r2SCAN gives orthorhombic Ga$_{4}$NP$_{3}$ [Amm2] a unit cell volume (Z = 2) of 285.7 Å³ and a volume per atom of 17.86 Å³. r2SCAN+rVV10 gives trigonal Pr$_{3}$SeS$_{2}$ [P$\bar{3}$m1] a unit cell volume of 151.0 Å³ and a number of atoms in the cell of 6. GFN1-xTB (tight binding) predicts that monoclinic In$_{4}$P$_{3}$As [Cm] has a unit cell volume of 430.7 Å³ and a number of formula units Z of 2. r2SCAN predicts that orthorhombic TaMnNiRh$_{5}$ [Pmmm] has a unit cell volume (Z = 1) of 110.6 Å³.